Calculated properties

Compound  Space group  Case  Functional  Remark  Result
non-crystalline Sb–Te (57 at.% Sb and 43 at.% Te)  -  -  r2SCAN with HSE06's shift  a learned potential made the glass  refractive index n at λ = 1550 nm 5.646
MgIn2O4  P4122  at 600 K  r²SCAN  -  κ$_{L}$ 6.8 W/m·K; isotope-pure lattice thermal conductivity (LTC) 6.8 W/m·K; κ$_{ph}$ with boundary scattering for 100 nm grains 3.6 W/m·K; lattice component of thermal diffusivity 2.2 mm²/s; C$_{V}$ 3.09 MJ/(m³ K); heat-capacity-weighted anharmonic linewidth (% of frequency) 2.9
YAu$_{2}$In  -  slab cut parallel to the (110) plane, around 7 angstroms thick, outermost gold swapped out for silver  r²SCAN  -  density of electronic states g(E) within roughly 0.2 eV on either side of the Fermi level 0.568 states/eV per atom
NiCu$_{2}$Zn  C2/m, no. 12  -  r²SCAN  -  EFG tensor eigenvalue V$_{zz}$ for Ni 1.82 ×10²¹ V/m²; EFG asymmetry (Ni) 0.17; Ni NQCC (absolute value) 7.15 MHz; highest ν$_{NQR}$(Ni) 3.59 MHz; EFG tensor eigenvalue V$_{zz}$ for Cu 0.42 ×10²¹ V/m²; EFG asymmetry (Cu) 0.26